Within DFT-HSE06, a (20-1)-oriented surface of Ag2InGaTe2Se2 (space group C2) (outermost layer AgInTe2, subsurface AgGaSe2, from the bulk band edges) is found to have an E_vac − E_VBM of 5.72 eV. A sheet of As2Se3 was studied in HISS, where its E_vac − E_VBM equals 5.87 eV. A (001)-oriented surface of bowieite (rhodium(III) sulfide) (outermost layer half a plane of S, subsurface S and Rh, from the bulk band edges) was studied in DFT-r2SCAN, where its E_vac − E_VBM equals 5.88 eV. A (11-20)-oriented surface of potassium hexafluoroiridate(V) (space group R-3m) (3.8 Å thick film) was studied in r²SCAN+rVV10, where its E_vac − E_VBM equals 7.21 eV. Within DFT-HSE06, a (10-2)-oriented surface of BaBi2B4O10 (space group P2_1/c) (outermost layer O, subsurface B, from the bulk band edges) is found to have an E_vac − E_VBM of 6.27 eV. The (110) surface of Ca2Nb2O7 (space group Cmc21) (ending in CaO over O, from the bulk band edges) was studied in DFT-HSE06, where its E_vac − E_VBM equals 7.07 eV. Within DFT-r2SCAN, a (112)-oriented surface of Cu4TiSe4 (space group I-42m) (outermost layer Ti, subsurface 4 Se, from the bulk band edges) is found to have an E_vac − E_VBM of 4.10 eV. Within DFT-HSE06, a (001)-oriented surface of Ca2NiWO6 (space group P2_1/c) (outermost layer half a plane of Ca2O2, subsurface 2 O, from the bulk band edges) is found to have an E_vac − E_VBM of 5.01 eV.